Simulation summary

We ran DFT-HSE06 on a substitutional Al impurity at the Be site (AlBe) in Hg2BeTe3 (mercury beryllium telluride) [No. 36] and found that its transition level above valence band (+1/0) is 1.22 eV and its transition level below conduction band (+1/0) is 0.00 eV. When the junction between InAlN (In content 12.5%) and AlGaN (Al content 68.75%), pseudomorphic on GaN(0001) is calculated with HSE06 + spin-orbit coupling, the electron barrier from the first layer into the second is 0.155 eV, the calculated first layer's gap is 4.338 eV and the calculated second layer's gap is 4.447 eV.